Computed values

SrCaSb2O2Se3 (space group Cm) | WC | unit cell volume 402.3 Å³ | number of atoms in the cell 18
ordered W0.5Mo1.5N3 (space group R3) | r2SCAN meta-GGA | unit cell volume (hexagonal axes, 30 atoms) 325.8 Å³ | volume per atom 10.86 Å³
Mn4Ir2AlB2 (space group Cmmm) | r2SCAN meta-GGA | unit cell volume (Z = 2) 208.1 Å³
potassium magnesium chloride (KMgCl3) (space group P4/mbm) | r2SCAN meta-GGA | unit cell volume (Z = 2) 241.7 Å³ | volume per atom 24.17 Å³
Mg4PdIn8Sn3As16 (space group I-4m2) | r2SCAN meta-GGA | unit cell volume 1768 Å³ | number of atoms in the cell 64
K3CdB5O10 (space group P2_1/c) | PBE+D3 | unit cell volume 1067 Å³ | number of atoms in the cell 76 | volume per atom 14.04 Å³
tin(IV) selenide (SnSe2) (space group Pa-3) | r2SCAN+D3(BJ) | unit cell volume (12 atoms) 296.0 Å³
PtPd3Ge4 (space group Pm) | DFT (PBEsol) | unit cell volume (8 atoms) 127.4 Å³ | volume per atom 15.93 Å³
BaAl2 (space group Fd-3m) | BEEF-vdW | unit cell volume 615.8 Å³ | number of atoms in the cell 24
CaMg5Cu2 (space group Immm) | DFT (PBEsol) | unit cell volume (Z = 2) 339.9 Å³
KNdGeS4 (space group P21) | r2SCAN meta-GGA | unit cell volume (Z = 2) 372.0 Å³
silver gallium telluride (AgGaTe2) (space group Ama2) | PET-OMat-S (machine-learned potential) | unit cell volume 1027 Å³ | number of atoms in the cell 32
Hf4CN2 (space group I4/mmm) | r2SCAN meta-GGA | unit cell volume 189.8 Å³ | number of atoms in the cell 14
NiCuSn4 (space group P4/mmm) | DFT (PBEsol) | unit cell volume 124.6 Å³ | number of atoms in the cell 6
K3Am(PO4)2 (space group P21/m) | r2SCAN meta-GGA | unit cell volume 399.8 Å³ | number of atoms in the cell 28
C10H20O6 (space group P21) | r2SCAN+rVV10 | unit cell volume 571.0 Å³ | number of atoms in the cell 72
Ba3Mg4Ga4 (space group Immm) | r2SCAN meta-GGA | unit cell volume (22 atoms) 621.3 Å³
Pb2SnZrO6 (space group P4/mmm) | MACE-MPA-0 (machine-learned potential) | unit cell volume (10 atoms) 144.3 Å³
BP (space group P63/mmc) | WC | unit cell volume 40.79 Å³ | number of formula units Z 2
LaRhGa6 (space group P4/mmm) | r2SCAN meta-GGA | unit cell volume (8 atoms) 149.7 Å³ | volume per atom 18.71 Å³
SrMgSi (space group P-6m2) | r2SCAN meta-GGA | unit cell volume 83.92 Å³ | number of formula units Z 1 | volume per atom 27.97 Å³
YPt4Ge12 (space group Im-3) | r2SCAN meta-GGA | unit cell volume 642.9 Å³ | number of atoms in the cell 34 | volume per atom 18.91 Å³
YLi2Sn2 (space group P4/nmm) | DFT (PBEsol) | unit cell volume (Z = 2) 210.8 Å³
Nb2AlB6 (space group P6/mmm) | r2SCAN meta-GGA | unit cell volume (Z = 1) 81.18 Å³ | volume per atom 9.020 Å³